| Compound | Space group | Theory | Result |
|---|---|---|---|
| Ga7N2P2As3 | R3m | DFT-PBEsol | conventional cell volume (hexagonal axes, Z = 3) 780.0 Å³ |
| Mo5W3 | Im-3m | mBEEF | conventional cell volume 246.2 Å³; number of formula units Z 2 |